[r²SCAN+rVV10, harmonic, at constant volume] Ba₂PI (space group R-3m, No. 166), element: Ba: CV(298 K) from r2SCAN harmonic phonons = 97.2 J/(mol K)
[r²SCAN, harmonic, at constant volume] HfRuP (space group P-62m): CV(298 K) from r2SCAN harmonic phonons = 68.1 J/(mol K)
[r²SCAN, harmonic, at constant volume] Ag₂Pt (space group P-3m1, No. 164): CV(298 K) from r2SCAN harmonic phonons = 72.6 J/(mol K)
[r²SCAN, harmonic, at constant volume] tetragonal Y₂Ge₂O₇: CV(298 K) from r2SCAN harmonic phonons = 205 J/(mol K)
[r²SCAN, harmonic, at constant volume] Mg₂BiO₄ (space group Fd-3m, No. 227): CV(298 K) from r2SCAN harmonic phonons = 139.3 J/(mol K)
[r²SCAN+rVV10, harmonic, at constant volume] AgTmTe₂ (space group P-3m1, No. 164): CV(298 K) from r2SCAN harmonic phonons = 98.0 J/(mol K)
[r²SCAN, harmonic, at constant volume] AlMn₃V₂ (space group P-3m1, No. 164): CV(298 K) from r2SCAN harmonic phonons = 135.0 J/(mol K)
[r²SCAN, harmonic, at constant volume] NbN (space group P-62m, No. 189): CV(298 K) from r2SCAN harmonic phonons = 35.4 J/(mol K) [measured: NbN (cubic, Fm-3m): heat capacity 45 J/(mol K)]
[r²SCAN+rVV10, harmonic, at constant volume] Al₂CuNaTe₄ (space group I-42m, No. 121), element: Cu: CV(298 K) from r2SCAN harmonic phonons = 187.2 J/(mol K)
[r²SCAN, harmonic, at constant volume] BiScB₂O₆ (space group R-3, No. 148): CV(298 K) from r2SCAN harmonic phonons = 163 J/(mol K)
[r²SCAN, harmonic, at constant volume] CoTa₂B₂ (space group P4/mbm, No. 127): CV(298 K) from r2SCAN harmonic phonons = 97.0 J/(mol K)
[r²SCAN+rVV10, harmonic, at constant volume] La₂PoI₂ (space group P-3m1, No. 164): CV(298 K) from r2SCAN harmonic phonons = 122.5 J/(mol K)